r²SCAN with HSE06 band edges predicts that interstitial tungsten in ZnWN2 (P6_3/mmc) (host decomposition products as atomic reservoirs) (remark: further charges may be stable) has a formation energy with Fermi level in mid gap of 9.16 eV.

r²SCAN with HSE06 band edges gives a lithium-for-magnesium substitution in magnesium sulfate (Pnma) (under the most favorable growth conditions for the defect) (remark: further charges may be stable) a formation energy with Fermi level in mid gap of -0.91 eV.